First-principles data

ReZn (P-6m2)
functional: PBEsol
unit cell volume (10 atoms): 142.4 Å³

Ti2Hf4Si3Ge (#38)
functional: PET-OMat-S (machine-learned potential)
unit cell volume: 349.5 Å³
number of formula units Z: 2

MoTa7K8O23N (#99)
functional: r2SCANh
conventional cell volume (40 atoms): 507.6 Å³

Cd3SeTe2 (#119)
functional: bond-order (force field)
unit-cell volume (12 atoms): 380.7 Å³

Nb5Sb (Cmmm)
functional: PBEsol
unit cell volume: 215.8 Å³
number of atoms in the cell: 12

Ca3SbAs (#62)
functional: r2SCAN+rVV10
volume of the unit cell: 631.2 Å³
number of formula units Z: 4
volume per atom: 31.56 Å³

YSeH (#194)
functional: PET-OMat-S (machine-learned potential)
conventional cell volume (6 atoms): 100.8 Å³

HfCuIn (P-62m)
functional: r2SCAN-L
cell volume V (Z = 3): 163.7 Å³

AlNaSiO4 (#173)
functional: SevenNet-l3i5 (machine-learned potential)
unit cell volume (14 atoms): 201.8 Å³

AcPbO2F (#11)
functional: r2SCAN
unit-cell volume: 215.3 Å³
number of formula units Z: 2

Sr3As14 (#14)
functional: r2SCAN+rVV10
cell volume V (34 atoms): 885.4 Å³
volume per atom: 26.04 Å³

TiZrGe2Te2 (#99)
functional: HISS
unit-cell volume (6 atoms): 120.6 Å³

YAg (R-3m)
functional: PBEsol
volume of the conventional unit cell (hexagonal axes, 6 atoms): 137.8 Å³

LiAgCrO4 (I-4)
functional: PBE
unit cell volume (14 atoms): 208.6 Å³

YCaSe2 (#123)
functional: LDA
cell volume V: 92.56 Å³
number of formula units Z: 1
volume per atom: 23.14 Å³

PtMo3NbTa3 (#47)
functional: r2SCAN+D3(BJ)-ATM
unit cell volume (Z = 1): 132.2 Å³
volume per atom: 16.52 Å³

AlW2Ti (#225)
functional: LDA
unit cell volume (Z = 4): 238.9 Å³

Cu3Au-type Ir3Nb
functional: HISS
volume of the unit cell (4 atoms): 57.86 Å³
volume per atom: 14.47 Å³

CsCl-type FeRh
functional: PBEsol
unit cell volume (Z = 1): 26.32 Å³
volume per atom: 13.16 Å³

Ca4BN3H2 (R-3m)
functional: r2SCAN
volume of the unit cell (hexagonal axes, 30 atoms): 471.0 Å³

Pt4Sc3InO14 (R-3m)
functional: r2SCAN
cell volume V (hexagonal axes): 727.3 Å³
number of formula units Z: 3

Ga2ZnLi5Na (#8)
functional: PBEsol
volume of the unit cell (Z = 2): 340.1 Å³
volume per atom: 18.89 Å³

Al2SrSi2 (#164)
functional: PBEsol
unit cell volume (Z = 1): 111.0 Å³

SnAsI (#160)
functional: HSE06+D3
cell volume V (hexagonal axes, Z = 3): 291.0 Å³

Zn4AgBa5 (#123)
functional: HSE06
unit-cell volume: 352.6 Å³
number of atoms in the cell: 10
volume per atom: 35.26 Å³

CdSe (#136)
functional: HSE06
unit cell volume: 244.3 Å³
number of formula units Z: 4

TiSiO4 (#31)
functional: rigid-ion Morse (force field)
unit-cell volume: 112.5 Å³
number of atoms in the cell: 12

Pt6FeCr (#123)
functional: PBEsol
unit cell volume: 115.4 Å³
number of atoms in the cell: 8

Ni4YSi (#65)
functional: PET-OMat-S (machine-learned potential)
cell volume V (12 atoms): 162.8 Å³

MnB3O6 (#72)
functional: PBE+U
unit cell volume: 382.8 Å³
number of atoms in the cell: 40
volume per atom: 9.570 Å³

Pt2Ni6La4SiGe7 (#121)
functional: r2SCAN
unit cell volume: 697.8 Å³
number of atoms in the cell: 40
volume per atom: 17.45 Å³

PdSn6Se2 (#189)
functional: N12
conventional cell volume (Z = 1): 219.1 Å³
volume per atom: 24.35 Å³